Calculated properties

Formula; Symmetry; Theory; Unit cell volume [Å³]; Number of atoms in the cell; Volume per atom [Å³]
ZnCo3; P4/mmm; DFT-PBEsol; 43.86; 4; 10.96